Computed values

AgSbSe (space group Pmn21) was studied in PBEsol, harmonic, at constant volume, where its harmonic lattice specific heat at 298 K computed with the PBEsol functional equals 72.9 J/(mol K).
Hf6CoSb2 (space group P-62m) (element: Co) was studied in PBEsol, harmonic, at constant volume, where its harmonic lattice specific heat at 298 K computed with the PBEsol functional equals 216.9 J/(mol K).
SnGe2O6 (space group C2/c) was studied in PBEsol, harmonic, at constant volume, where its harmonic lattice specific heat at 298 K computed with the PBEsol functional equals 163.8 J/(mol K).
Sr2Cd6In (space group P-3m1) (element: Sr) was studied in PBEsol, harmonic, at constant volume, where its harmonic lattice specific heat at 298 K computed with the PBEsol functional equals 220.5 J/(mol K).
Within PBEsol, harmonic, at constant volume, IrIn2 (space group Fddd) is found to have a harmonic lattice specific heat at 298 K computed with the PBEsol functional of 72.9 J/(mol K).
Within PBEsol, harmonic, at constant volume, face-centered cubic platinum (Pt) (element: Pt) is found to have a harmonic lattice specific heat at 298 K computed with the PBEsol functional of 24.2 J/(mol K). In experiments on it, the heat capacity is 25.9 J/(mol K) (fcc, 293 K).
Within PBEsol, harmonic, at constant volume, MgHg2Se3 (space group Imm2) is found to have a harmonic lattice specific heat at 298 K computed with the PBEsol functional of 143.4 J/(mol K).
AlSiTe3 (space group P-31m) was studied in PBEsol, harmonic, at constant volume, where its harmonic lattice specific heat at 298 K computed with the PBEsol functional equals 115.5 J/(mol K).
Within PBEsol, harmonic, at constant volume, NiAs-type scandium monotelluride (ScTe) (space group P63/mmc) (element: Te) is found to have a harmonic lattice specific heat at 298 K computed with the PBEsol functional of 47.6 J/(mol K).
La4Cu (space group I4/m) was studied in PBEsol, harmonic, at constant volume, where its harmonic lattice specific heat at 298 K computed with the PBEsol functional equals 123.5 J/(mol K).
Ni7SbAs2 (space group I4/mmm) (element: Sb) was studied in PBEsol, harmonic, at constant volume, where its harmonic lattice specific heat at 298 K computed with the PBEsol functional equals 233 J/(mol K).
Within PBEsol, harmonic, at constant volume, Co5CdIn10 (space group P2/m) is found to have a harmonic lattice specific heat at 298 K computed with the PBEsol functional of 382 J/(mol K).